Compound & Space group & Case & Method & Average electron effective mass [mₑ] \\
\hline
triclinic CuGe$_{12}$Si$_{16}$P$_{3}$ & No. 1 & - & r2SCAN meta-GGA & 0.35 \\
monoclinic strontium manganese indium bromide (SrMnInBr$_{5}$) & No. 15 & - & r2SCAN+U+rVV10 & 1.80 \\
monoclinic benzene (C$_{6}$H$_{6}$) & No. 14 & ε$_{biax}$ = -1.5% in the (001) plane & optB88-vdW & 1.59 \\
rhombohedral ZrSn$_{3}$S$_{5}$Se$_{3}$ & No. 160 & - & mBJ & 0.52 \\
trigonal cesium cadmium indium bromide (CsCdInBr$_{6}$) & No. 149 & - & r2SCAN+rVV10 & 0.73 \\
tetragonal Rb$_{2}$HfIBr$_{5}$ & No. 107 & - & r2SCAN+rVV10 & 1.50 \\
monoclinic EuYAl$_{6}$(BO$_{3}$)$_{8}$ & No. 5 & - & r2SCAN meta-GGA & 40.00 \\
tetragonal CeGdCu$_{2}$O$_{2}$Se$_{2}$ & No. 99 & - & r2SCAN meta-GGA & 1.30 \\